DFT results

Formula & Space group & Functional & Result \\
\hline
MnS & P63/mmc & r2SCAN+rVV10 & unit-cell volume 67.12 Å³; number of atoms in the cell 4 \\
ordered CdS$_{0.5}$Te$_{0.5}$ & R3m, #160 & AM05 & unit-cell volume (hexagonal axes, 12 atoms) 350.3 Å³ \\
In3Ga4AlP8 & Pm & r²SCAN & unit-cell volume 356.0 Å³; number of formula units Z 1 \\
AuZnGa & P-62m, #189 & SevenNet-0 (machine-learned potential) & unit-cell volume 158.7 Å³; number of atoms in the cell 9 \\
Ca$_{2}$Ti$_{3}$O$_{8}$ & C2/m, #12 & r2SCAN+U+rVV10 & unit-cell volume 318.2 Å³; number of atoms in the cell 26 \\
VRuGa & P6$_{3}$/mmc, #194 & r2SCAN+rVV10 & unit-cell volume 80.78 Å³; number of formula units Z 2 \\
PbSi$_{4}$C$_{3}$Ge$_{2}$ & Cm, #8 & HSE & unit-cell volume (Z = 2) 304.5 Å³ \\
Rb$_{3}$ZnF$_{6}$ & P-1, #2 & GGA-PBEsol & unit-cell volume (Z = 1) 180.9 Å³ \\
Ga3AlSb4 & Amm2 & PET-MAD-S 1.6 (machine-learned potential) & unit-cell volume (16 atoms) 465.3 Å³ \\
SrScGe & P4/nmm, #129 & r²SCAN & unit-cell volume (Z = 2) 165.0 Å³ \\
Ca$_{3}$SnI$_{8}$ & P3m1, #156 & rev-vdW-DF2 & unit-cell volume (Z = 1) 483.2 Å³ \\
La4Cu2Te3 & Cmc21 & r²SCAN & unit-cell volume 1078 Å³; number of formula units Z 4 \\